Within r2SCAN meta-GGA, the ScAl3/3C-SiC(001) contact is found to have an interface energy E_int of 1.84 J/m². Within r2SCAN meta-GGA, Ni2PtCu2Ga2 (space group C2/m) is found to have an imaginary part of the dielectric constant due to interband transitions at 0.5 eV of 61, an imaginary part of the dielectric constant due to interband transitions at 0.75 eV of 37, an imaginary part of the dielectric constant due to interband transitions at 1 eV of 29, an imaginary part of the dielectric constant due to interband transitions at 1.25 eV of 24, an imaginary part of the dielectric constant due to interband transitions at 1.5 eV of 22 and an imaginary part of the dielectric constant due to interband transitions at 2 eV of 19. the interface between crystalline Nb3WC4 and amorphous HfSiO4, with 2 interfacial O atoms per nm² was studied in r2SCAN with HSE06 band edges (remark: a learned potential made the glass; doubtful), where its p-type Schottky barrier height equals 3.443 eV. SnO2 (space group I4/m) was studied in r2SCAN+U+rVV10, where its net magnetic moment μ equals 0.00 μ_B/atom. monoclinic TeSe5 (space group C2) was studied in r2SCAN+rVV10, where its E above hull equals 1 meV/atom, its cohesive energy per atom equals 2.67 eV atom⁻¹, its mass density equals 5.18 g/cm^3 and its ΔH_f (incl. SOC) equals -0.006 eV atom⁻¹. Within r2SCAN meta-GGA, monoclinic ScAs3O9 (space group Cc) is found to have an electron Fröhlich coupling constant of 2.33, an e⁻ polaron binding energy of 166 meV, an electron polaron mass of 1.0 mₑ and an effective LO phonon energy ħω_LO of 69 meV. monoclinic CuMnInSe3 (space group Cm) was studied in r2SCAN+rVV10 shifted to the HSE06 gap, where its RI (λ = 589 nm, close to the ac-plane normal) equals 3.10, its refractive index at 589 nm in a direction 24° from the a axis equals 3.15 and its 589 nm refractive index for polarization 50° off the c-axis equals 3.18. monoclinic Ge2Te3 (space group C2/m) was studied in r2SCAN+rVV10, where its mass density equals 4.95 g/cm^3, its formation energy with respect to competing phases equals 53 meV/atom and its cohesive energy per atom equals 3.11 eV atom⁻¹. Within r2SCAN meta-GGA, monoclinic ScCu3Ge2 (space group C2/m) is found to have a mean atoms-in-molecules (AIM) basin volume for Sc of 11.1 Å^3, a mean atoms-in-molecules (AIM) basin volume for Cu of 13.4 Å^3 and a mean atoms-in-molecules (AIM) basin volume for Ge of 18.4 Å^3. cubic HgRhNiIn (space group F-43m) was studied in r2SCAN+rVV10, where its computed E_gap equals 0.00 eV. triclinic RbMnP2Se7 (space group P1) was studied in r2SCAN+rVV10, where its Mn magnetic moment equals 3.85 μ_B. trigonal LaYPt2Ga2 (space group P-3m1) was studied in r2SCAN meta-GGA, where its D(E_F) with spin-orbit interaction equals 0.64 per eV per atom. trigonal Rb3NaBe2F8 (space group P-3m1) was studied in r2SCAN meta-GGA, where its E_form equals -3.30 eV atom⁻¹. Within r2SCAN meta-GGA, orthorhombic Ho6Ni2Sn (space group Immm) is found to have a Ho 5d PDOS at E_F (states/eV/Ho atom) of 0.85, a Ni 3d PDOS at E_F (states/eV/Ni atom) of 0.37, a Sn 5s PDOS at E_F (states/eV/Sn atom) of 0.034 and a Sn 5p PDOS at E_F (states/eV/Sn atom) of 0.25. Within r2SCAN meta-GGA, tetragonal Cu4Al (space group I4/m) is found to have a bulk modulus K of 154 GPa. A Pm-on-Pd substitution (PmPd) in orthorhombic BaPdS2 (space group Cmcm) (in the growth limit that most favours this defect) was studied in r2SCAN+rVV10 with HSE06 band edges (remark: further charges may be stable), where its energy of formation for net charge +1 with the electron chemical potential at the VBM equals 1.20 eV. Within r2SCAN meta-GGA, the Yb3Ge5/diamond(110) contact is found to have an interface energy E_int of 4.27 J/m². Within MACE-MPA-0 (machine-learned potential), tetragonal Sr2ScSbO6 (space group I4/m) (remark: without LO-TO splitting) is found to have a highest Γ-point phonon frequency of 739 cm-1. a-Hf15.5Zr10.7La10.3Al3.2O34.9N25.3 was studied in r2SCAN+rVV10 (remark: a learned potential made the glass), where its c_v (harmonic, 500 K) equals 0.363 J/(g K) and its c_v (harmonic, 600 K) equals 0.374 J/(g K). tetragonal TiAgZn (space group P4/nmm) was studied in r2SCAN meta-GGA, where its imaginary part of the dielectric constant due to interband transitions at 0.5 eV equals 75, its imaginary part of the dielectric constant due to interband transitions at 0.75 eV equals 57, its imaginary part of the dielectric constant due to interband transitions at 1 eV equals 57, its imaginary part of the dielectric constant due to interband transitions at 1.25 eV equals 44, its imaginary part of the dielectric constant due to interband transitions at 1.5 eV equals 34 and its imaginary part of the dielectric constant due to interband transitions at 2 eV equals 22. Within r2SCAN meta-GGA, tetragonal PbSiGe6 (space group I-4) ((110) in-plane biaxial strain of -2.25%) is found to have a c-axis length of 11.33 Å, a mass density of 5.924 g/cm^3, a mean NN distance of 2.439 Å, a minimum distance from Ge to its nearest neighbors of 2.393 Å, a maximum distance from Ge to its first-shell neighbors of 2.656 Å and a strain along the (110) plane normal of 1.164 %. tetragonal Ti5Ir3 (space group P4/mmm) was studied in r2SCAN meta-GGA, where its spin polarization of the current (negative for minority spin) equals 0.00 %, its ω_p,min over all directions equals 1.90 eV, its free-carrier plasma frequency along the direction where it is highest equals 3.43 eV, its ρ × λ equals 18.5 10⁻¹⁶ Ω m², its resistivity–mean free path product along the most favorable axis equals 14.6 10⁻¹⁶ Ω m² and its resistivity–mean free path product along the least favorable axis equals 39.7 10⁻¹⁶ Ω m². monoclinic Am5V2O12 (space group C2/m) was studied in r2SCAN+U, where its EFG V_zz (V) equals 4.86 ×10²¹ V/m², its (V_xx − V_yy)/V_zz at the V site equals 0.01, its magnitude of C_Q(V) equals 6.11 MHz and its position of the highest-frequency peak in the vanadium NQR spectrum equals 1.31 MHz. Within DFT (PBEsol), rhombohedral V3Mo3Ni2 (space group R32) (remark: without LO-TO splitting) is found to have a highest Γ-point phonon frequency of 314 cm-1. Y on La's site next to interstitial O in hexagonal La2O3 (space group P-3m1) was studied in r2SCAN meta-GGA, where its trap level E_t − E_v (2+/0) equals 0.25 eV and its trap level E_t − E_v (0/2-) equals 1.47 eV. Within r2SCAN with HSE06 band edges, an O-site vacancy (VO) in monoclinic Ba8In8O19 (space group Cm) (4b lattice site, (x, y, z) = (0.22, 0.11, 0.26), growth limit where this defect forms most easily) (remark: further charges may be stable; Its formation energy is below zero at every Fermi level, so either the crystal takes up this defect in bulk, or a competing phase that would limit it isn't listed) is found to have an energy of formation for net charge +2 with the electron chemical potential at the VBM of -1.34 eV, an energy of formation for net charge +1 with the electron chemical potential at the VBM of -1.04 eV, an energy of formation for net charge 0 with the electron chemical potential at the VBM of -0.12 eV, an energy of formation for net charge -1 with the electron chemical potential at the VBM of 2.26 eV and an energy of formation for net charge -2 with the electron chemical potential at the VBM of 4.50 eV. Within r2SCAN meta-GGA, LaMnNi3Al (space group P-6m2) is found to have an imaginary part of the dielectric constant due to interband transitions at 0.5 eV of 81, an imaginary part of the dielectric constant due to interband transitions at 0.75 eV of 48, an imaginary part of the dielectric constant due to interband transitions at 1 eV of 35, an imaginary part of the dielectric constant due to interband transitions at 1.25 eV of 24, an imaginary part of the dielectric constant due to interband transitions at 1.5 eV of 23 and an imaginary part of the dielectric constant due to interband transitions at 2 eV of 18. Within r2SCAN+rVV10, NbP(101) deposited on CaP(10-10) is found to have a shortest distance across the interface of 2.17 Å and an interface dipole of 1.99 eV. Within r2SCAN+rVV10, orthorhombic MgSb3 (space group Pmm2) is found to have an imaginary part of the dielectric constant due to interband transitions at 3 eV of 16 and an imaginary part of the dielectric constant due to interband transitions at 5 eV of 8.9. Within HSE06 hybrid DFT, triclinic Cu2Hg2Sc2TeS5 (space group P1) is found to have a cell parameter a of 7.022 Å, a b of 7.011 Å, a c-axis length of 7.102 Å, a mass density of 5.199 g/cm^3 and a mean NN distance of 2.416 Å. Within r2SCAN+U, a randomly mixed alloy of Ni0.5Mn0.5TiO3 (space group R-3) is found to have an average volume per atom of 10.5 Å³ per atom. orthorhombic CrGeAsO (space group Pmc2_1) was studied in r2SCAN meta-GGA (remark: has imaginary modes), where its most imaginary phonon frequency equals -189 cm-1 and its highest lattice vibrational frequency equals 556 cm-1.